Calculated properties

crystal; symmetry; functional; result
K2MnI2Br4; C2/m; r2SCAN+U+rVV10; "Mn local moment 3.79 μB; I local moment -0.17 μB; Br local moment -0.10 μB"
triclinic KAmHP₃O₁₀; P-1; r2SCAN meta-GGA; Am local moment 5.48 μB